First-principles data

| Compound | Symmetry | Method | Result |
|---|---|---|---|
| Na4AlNH4 | P3m1 | r²SCAN+rVV10 | unit cell volume (Z = 8) 981.6 Å³ |
| Nb<sub>2</sub>Pt<sub>5</sub>Rh<sub>5</sub> | C2/m | r²SCAN | unit cell volume 357.1 Å³; number of atoms in the cell 24; volume per atom 14.88 Å³ |
| AgCl<sub>6</sub>Cs<sub>2</sub>Rh | P-3m1 | optB88-vdW | cell volume (Z = 1) 283.6 Å³; volume per atom 28.36 Å³ |
| Ni7Ge | Fm-3m | LDA | unit cell volume (Z = 4) 331.2 Å³; volume per atom 10.35 Å³ |
| Sr2ZrRuO6 | P4/mcc | SevenNet-0 (machine-learned potential) | cell volume V 270.6 Å³; number of formula units Z 2 |
| AlMoV | I4mm | PBEsol | conventional cell volume 87.32 Å³; number of formula units Z 2 |
| BCl<sub>2</sub>Fe<sub>3</sub>MnTe<sub>2</sub> | P3m1 | r²SCAN | unit-cell volume 184.1 Å³; number of atoms in the cell 9; volume per atom 20.46 Å³ |
| K<sub>2</sub>O<sub>2</sub> (dipotassium peroxide) | Cmce | r²SCAN | unit-cell volume (16 atoms) 300.5 Å³; volume per atom 18.78 Å³ |
| titanium tin carbide MAX phase | - | r²SCAN | unit-cell volume 119.0 Å³; number of formula units Z 2 |
| Zr2SnSiO8 | Pmmm | PBEsol | unit cell volume 137.8 Å³; number of formula units Z 1 |
| Cs<sub>2</sub>F<sub>2</sub>Fe<sub>2</sub>O<sub>3</sub> | R-3c | r²SCAN | volume of the conventional unit cell (hexagonal axes, Z = 6) 1260 Å³ |
| Ca<sub>4</sub>Pd<sub>2</sub>Sr | P2<sub>1</sub>/m | r²SCAN | cell volume (14 atoms) 437.1 Å³ |
| LiO (dilithium peroxide) | C2/m | r²SCAN | volume of the conventional unit cell 70.20 Å³; number of atoms in the cell 8; volume per atom 8.775 Å³ |
| IrLaSe<sub>3</sub> | Pnma | r²SCAN | unit cell volume (20 atoms) 450.6 Å³ |
| ordered Zr<sub>0.5</sub>Ti<sub>0.5</sub>O<sub>2</sub> | Cm | SevenNet-l3i5 (machine-learned potential) | cell volume (24 atoms) 331.5 Å³ |
| SiTe<sub>3</sub> | Pnma | r²SCAN+rVV10 | unit cell volume (Z = 4) 536.2 Å³ |
| As<sub>5</sub>In<sub>7</sub>P<sub>2</sub> | R3m | GFN1-xTB (tight binding) | cell volume V (hexagonal axes) 1159 Å³; number of atoms in the cell 42 |
| AsSc<sub>4</sub>Se<sub>3</sub> | Cmmm | PBEsol | cell volume V 315.6 Å³; number of formula units Z 2; volume per atom 19.73 Å³ |
| AgPd<sub>3</sub>Sb<sub>6</sub>Sn<sub>2</sub> | R-3 | MACE-MPA-0 (machine-learned potential) | unit cell volume (hexagonal axes) 880.5 Å³; number of formula units Z 3 |
| Hg<sub>3</sub>MgSTe<sub>3</sub> | Amm2 | PBEsol | volume of the conventional unit cell 509.9 Å³; number of formula units Z 2 |
| Sc<sub>4</sub>ZnZr | P4/mmm | r²SCAN | volume of the unit cell 135.9 Å³; number of formula units Z 1; volume per atom 22.65 Å³ |
| ZrCu2Ge | P63/mmc | PBEsol | unit cell volume (Z = 2) 118.8 Å³ |
| C<sub>3</sub>TaZr<sub>2</sub> | P-3m1 | LDA | unit cell volume 71.44 Å³; number of atoms in the cell 6; volume per atom 11.91 Å³ |
| B<sub>2</sub>Fe<sub>3</sub>Hf | P6/mmm | r²SCAN | volume of the unit cell (6 atoms) 63.18 Å³; volume per atom 10.53 Å³ |
| Ba<sub>2</sub>BiCa<sub>2</sub>SbSe | I4mm | r²SCAN+rVV10 | conventional cell volume (14 atoms) 520.5 Å³ |
| Sn<sub>4</sub>TiV | I4/mcm | r²SCAN | cell volume 524.4 Å³; number of formula units Z 4 |
| GeNSc<sub>2</sub> | P6<sub>3</sub>/mmc | r²SCAN+rVV10 | unit cell volume (8 atoms) 121.8 Å³ |
| ordered Hf<sub>0.5</sub>Ti<sub>0.5</sub>O<sub>2</sub> | P2/c | optB88-vdW | volume of the conventional unit cell 154.8 Å³; number of atoms in the cell 12 |
| delafossite silver aluminium oxide | R-3m | r²SCAN | cell volume (hexagonal axes, 12 atoms) 132.1 Å³ |
| BaNiGe | Pnma | PBEsol | unit cell volume 289.1 Å³; number of atoms in the cell 12 |
| Ge6TeSe2S3 | P1 | rev-vdW-DF2 | conventional cell volume 285.0 Å³; number of atoms in the cell 12; volume per atom 23.75 Å³ |
| Rh4CuAl3 | Pmmm | MACE-MPA-0 (machine-learned potential) | unit cell volume (Z = 1) 107.4 Å³ |